Computed values

At the r²SCAN level, Li2RuSbO6 (R-3) shows a unit cell volume (hexagonal axes, 60 atoms) of 657.6 Å³.
According to SG4, Zr2FeSi2 (C2/m) has a unit cell volume of 314.2 Å³ and a number of atoms in the cell of 20.
At the r2SCAN+rVV10 level, InSn2Bi (Fm-3m) shows a unit cell volume of 443.7 Å³ and a number of atoms in the cell of 16.
According to PBE0, CsInCl3 (I4/m) has a unit cell volume of 3334 Å³ and a number of atoms in the cell of 100.
According to WC, La2AgIn3 (P3m1) has a unit cell volume (Z = 1) of 159.6 Å³ and a volume per atom of 26.61 Å³.
At the r2SCAN+D3(BJ) level, HfZr3Se8 (R-3m) shows a unit cell volume (hexagonal axes) of 939.5 Å³ and a number of formula units Z of 3.
At the HSE06+D3(BJ) level, NbSn4S6Se4 (P3m1) shows a unit cell volume (15 atoms) of 330.3 Å³.
At the GGA-PBE level, Li2HgI4 (I-4) shows a unit cell volume of 542.5 Å³ and a number of formula units Z of 2.
At the GGA-PBEsol level, Cu2ClBr (Amm2) shows a unit cell volume of 136.6 Å³ and a number of formula units Z of 2.
At the GGA-PBEsol level, TaGeSi (P3_212) shows a unit cell volume of 135.5 Å³ and a number of atoms in the cell of 9.
According to PET-OMat-S (machine-learned potential), Ti2Pd2Cu2InAl (P-4m2) has a unit cell volume of 122.4 Å³, a number of formula units Z of 1 and a volume per atom of 15.29 Å³.
According to GGA-PBEsol, GeTiO4 (Cc) has a unit cell volume (24 atoms) of 506.2 Å³.
According to HSE, La4BiHO3Te (Pmm2) has a unit cell volume (10 atoms) of 221.5 Å³.
At the HSE level, KNa(BF4)2 (R32) shows a unit cell volume (hexagonal axes) of 499.3 Å³ and a number of formula units Z of 3.
At the vdW-DF level, Mo2IrNi (Pmmm) shows a unit cell volume (Z = 1) of 58.50 Å³.
At the r²SCAN level, TlNd(CN)4 (P4/nbm) shows a unit cell volume (Z = 2) of 350.4 Å³.